Calculated properties

## monoclinic ordered Mg<sub>0.125</sub>Zn<sub>0.875</sub>O [No. 8]
r2SCAN results
remark: signs depend on the cell's orientation
piezoelectric strain coefficient (d31): 0.0 pC/N
piezoelectric strain coefficient (d32): -0.2 pC/N
piezoelectric strain coefficient (d33): 0.2 pC/N
piezoelectric strain coefficient (d35): -12.3 pC/N

## Hf2MoAg [P4/mmm]
PBEsol results
resistivity at 300 K: 21.7 μΩ cm

## hexagonal Ca-Zn-Al-Sn compound Ca<sub>3</sub>ZnAl<sub>3</sub>Sn<sub>2</sub> [No. 189]
SevenNet-0 (machine-learned potential) results
elastic constant C44: 18.86 GPa
Poisson's ratio (Hill average): 0.332
longitudinal speed of sound in a polycrystal: 4.203 km/s
transverse speed of sound in a polycrystal: 2.108 km/s
elastic Debye temperature: 246.2 K

## tetragonal BaSeS<sub>2</sub> [No. 113]
r²SCAN + spin-orbit coupling results
undoped conductivity over relaxation time (a, 900 K): 0.00047 ×10¹⁸ per Ω m s
undoped conductivity over relaxation time (c, 900 K): 0.00031 ×10¹⁸ per Ω m s